Q: What does r²SCAN+rVV10 with HSE06 band edges give for BP (110) (F-43m) on a Sr$_2$Ta$_2$O$_7$ (010) (Cmcm) substrate?
A: The valence offset (film less substrate) is 1.07 eV and the conduction offset (film less substrate) is -1.34 eV.

Q: What does r2SCAN give for MgBeSe$_2$ (space group I-42d)?
A: The volume is 21.3 Å³/atom.

Task: estimate the r2SCAN result for TaVMn4 (space group F-43m).
Answer: permittivity at 633 nm (ε1) 2.7 and permittivity at 633 nm (ε2) 30

Task: estimate the HSE06+SOC result for Sr$_3$Ga$_2$P$_4$ (space group C2/c).
Answer: undoped conductivity over relaxation time (900 K) 9.7e-05 ×10¹⁸ per Ω m s

Q: What does r2SCAN give for EuVO4 (space group I41/amd)?
A: The effective density of valence states at 300 K is 3.9e+20 per cm³, the distance to the next valence band of its spin is 0.00 eV and the distance to the valence top of the other spin is 0.35 eV.

Q: What does r2SCAN give for non-crystalline molybdenum-tantalum-silicon (68 at.% Mo, 26 at.% Ta and 6 at.% Si) (remark: a learned potential made the glass; some cells are partly ordered; this method failed its lab check)?
A: The total thermal conductivity (100 K) is 2.50 W/(m K), the total thermal conductivity (150 K) is 3.58 W/(m K), the total thermal conductivity (200 K) is 4.62 W/(m K), the total thermal conductivity (250 K) is 5.64 W/(m K), the total thermal conductivity (400 K) is 8.72 W/(m K) and the total thermal conductivity (500 K) is 10.8 W/(m K).

Task: estimate the r²SCAN+SOC result for holes in Rb2LiVO4 (space group Cmc21) (remark: The holes are so heavy that they may hop rather than move in bands, which the calculation assumes).
Answer: highest power factor over relaxation time (300 K) 12 ×10¹⁰ W/(m K² s), highest power factor over relaxation time (600 K) 14 ×10¹⁰ W/(m K² s) and highest power factor over relaxation time (900 K) 13 ×10¹⁰ W/(m K² s)

Task: estimate the HSE06 result for V$_4$Au$_3$ (space group P6/mmm).
Answer: density of states within about 0.4 eV of the Fermi level 0.905 states/eV per atom and highest zone-centre vibration of the computed cell 395.7 cm⁻¹